formula & symmetry & theory & DOS at the Fermi level [per eV per atom] \\
\hline
Sc$_{4}$AsTe$_{3}$ & I4/mmm & DFT-r2SCAN & 0.49 \\
InZrTe & P4/nmm & DFT-r2SCAN & 0.50 \\
LaAg2Zn & Fm-3m & DFT-r2SCAN & 1.11 \\
YSc3Ga2 & Immm & DFT-r2SCAN & 0.52 \\
Sr$_{2}$Ag$_{4}$SnBi$_{3}$ & P$\bar{4}$m2 & r²SCAN+rVV10 & 0.28 \\
Sr$_{2}$Rh$_{4}$AuSb$_{3}$ & P$\bar{4}$m2 & DFT-r2SCAN & 0.66 \\
Y$_{2}$HfZrP$_{4}$ & P2/m & DFT-r2SCAN & 0.38 \\
Rb$_{4}$NaZn$_{3}$F$_{12}$ & Im$\bar{3}$m & DFT-r2SCAN & 0.32 \\